Calculated properties

DFT-r2SCAN predicts that orthorhombic Mg₁₄FeZn (space group Amm2) has a magnetic moment of 0.00 μB per formula unit.
DFT-PBE predicts that cubic CeMgF₆ (space group Fm3̄m) has a magnetic moment of 0.00 μB per formula unit.
DFT (LDA) predicts that cubic BN (boron nitride) (space group F4̄3m) has a magnetic moment of 0.00 μB per formula unit.
DFT-r2SCAN gives rhombohedral NiCoO₃ (space group R3̄) a magnetic moment of 1.0 μB per formula unit.
DFT-r2SCAN predicts that PtAu2Al6 (space group I4/mcm) has a magnetic moment of 0.00 μB per formula unit.
r²SCAN+rVV10 predicts that SrMg5Bi4 (space group P-3m1) has a magnetic moment of 0.00 μB per formula unit.
DFT-r2SCAN predicts that hexagonal LiRhAs (space group P6₃/mmc) has a magnetic moment of 0.00 μB per formula unit.
HSEsol predicts that cubic Be₄Ge₅Sb₆Te (space group F4̄3m) has a magnetic moment of 0.00 μB per formula unit.
r²SCAN+rVV10 gives tetragonal Sr₅Ge₂Bi (space group I4/mcm) (remark: the magnetic order is undecided) a magnetic moment of 0.98 μB per formula unit.
DFT-r2SCAN predicts that orthorhombic Ho₄BS₃ (space group Cmmm) (remark: 4f moments left out) has a magnetic moment of 0.00 μB per formula unit.
DFT-PBE predicts that tetragonal Ti₃Co₅B₂ (space group P4/mbm) has a magnetic moment of 0.00 μB per formula unit.
r²SCAN+U gives CuPdO2 (space group I41/amd) a magnetic moment of 0.00 μB per formula unit.
r²SCAN+rVV10 predicts that plumboselite (Pb₃O₂(SeO₃)) (space group Cmc2₁) has a magnetic moment of 0.00 μB per formula unit.
LAK gives trigonal CoCu (space group P3̄m1) (remark: other calculations of this phase find no net moment) a magnetic moment of 1.74 μB per formula unit.
DFT-r2SCAN gives KBaCa2Sb2F (space group P4/nmm) a magnetic moment of 0.00 μB per formula unit.
rev-vdW-DF2 predicts that SrPdN (space group P42/mmc) has a magnetic moment of 0.00 μB per formula unit.
r²SCAN0 predicts that orthorhombic barium dichloride has a magnetic moment of 0.00 μB per formula unit.
DFT-r2SCAN gives tetragonal MnPdAu (space group P4/nmm) a magnetic moment of 0.00 μB per formula unit.
DFT-r2SCAN gives hexagonal ScCrS₃ (space group P6₃22) a magnetic moment of 0.00 μB per formula unit.
DFT-r2SCAN predicts that hexagonal V₄AsPN₂ (space group P6̄m2) has a magnetic moment of 0.00 μB per formula unit.
DFT-r2SCAN predicts that monoclinic Cs₅AuSn₄ (space group Cm) has a magnetic moment of 0.00 μB per formula unit.
DFT (LDA) gives orthorhombic PdCu₅Sb₃ (space group Pmmn) a magnetic moment of 0.00 μB per formula unit.
DFT-r2SCAN predicts that TiCoPtAl (space group F-43m) has a magnetic moment of 2.0 μB per formula unit.
r²SCAN+rVV10 gives PdAl2Br8 (space group C2/m) a magnetic moment of 0.00 μB per formula unit.
r²SCAN+rVV10 predicts that trigonal NaSnBr₃ (sodium tin tribromide) (space group P31c) has a magnetic moment of 0.00 μB per formula unit.
LAK predicts that orthorhombic K₂SiP₂ (space group Ibam) has a magnetic moment of 0.00 μB per formula unit.
DFT-PBEsol predicts that monoclinic MnNi₂Co₃ (space group C2/m) (remark: another spin order may be lower) has a magnetic moment of 7.45 μB per formula unit.
DFT-r2SCAN gives TaNiP2 (space group Pnma) a magnetic moment of 0.00 μB per formula unit.
DFT-r2SCAN predicts that rhombohedral KAgBi₂Se₄ (space group R3̄m) has a magnetic moment of 0.00 μB per formula unit.
r²SCAN+rVV10 gives rhombohedral NiTcO₃ (space group R3c) a magnetic moment of 0.00 μB per formula unit.
DFT-r2SCAN gives orthorhombic Sc₂PtGe (space group Amm2) a magnetic moment of 0.00 μB per formula unit.
r²SCAN+D4 gives orthorhombic Au₂O(SeO₃)₂ (space group Pba2) a magnetic moment of 0.00 μB per formula unit.